Calculated properties

compound	space group	functional	result
Zn<sub>4</sub>Te<sub>2</sub>SSe	Amm2, No. 38	PBE+D3	unit cell volume (16 atoms) 397.7 Å³
LaAgSbH	P4/nmm, No. 129	r2SCAN meta-GGA	cell volume V 162.5 Å³; number of formula units Z 2
NpCuTe<sub>2</sub> (neptunium copper telluride)	P2<sub>1</sub>/c, No. 14	DFT (PBEsol)	cell volume V 377.4 Å³; number of atoms in the cell 16
LaY<sub>3</sub>Ag<sub>4</sub>Te<sub>8</sub> (lanthanum yttrium silver telluride)	P1, No. 1	HISS	unit cell volume 495.2 Å³; number of formula units Z 1; volume per atom 30.95 Å³
NaSr3Bi3WO12	P1	r2SCAN meta-GGA	unit cell volume (Z = 1) 302.8 Å³
Co-Ni-Be compound CoNi<sub>3</sub>Be<sub>5</sub>	Cmmm, No. 65	r2SCAN meta-GGA	conventional cell volume (Z = 4) 306.4 Å³; volume per atom 8.510 Å³
YAgTe<sub>2</sub> (yttrium silver telluride)	P-42<sub>1</sub>m, No. 113	r2SCAN meta-GGA	volume of the unit cell (8 atoms) 239.4 Å³
A15 Nb3Os	Pm-3n	DFT (PBEsol)	unit cell volume 133.4 Å³; number of atoms in the cell 8
triclinic In17ReSe27	P1, no. 1	r2SCAN+rVV10	unit-cell volume 1179 Å³; number of atoms in the cell 45
tetradymite-type Sb<sub>2</sub>Te<sub>2</sub>Se	-	r2SCAN+rVV10	cell volume (hexagonal axes, Z = 3) 465.8 Å³
Rb<sub>3</sub>Ta(O<sub>2</sub>)<sub>4</sub>	I-42m, No. 121	DFT (PBEsol)	unit cell volume (Z = 2) 397.2 Å³
Cd5Zn3Se8	Cm	DFT (PBE)	volume of the unit cell 874.7 Å³; number of formula units Z 2